First-principles data

r²SCAN+U gives NbCrSr2O6 [C2/m] a VB1–VB2 splitting in the spin channel of the VBM of 0.28 eV. DFT (r2SCAN) gives a (31-1)-oriented surface of Ti2Zr2C3 [C2/m] an E_surf of 1.9 J m-2. DFT (r2SCAN) predicts that NdRbO2 [R-3m] has a bulk-to-shear modulus ratio of 1.78, a longitudinal sound velocity vL of 4.85 km/s, a transverse elastic wave velocity vt of 2.75 km/s, a mean acoustic wave velocity of 3.06 km/s, a Debye temperature of 342 K and a minimal lattice thermal conductivity (k_min) of 0.81 W/m·K. DFT (r2SCAN) gives U3BaRb4O12 [Im-3m] a U-site field-gradient asymmetry parameter of 0.00.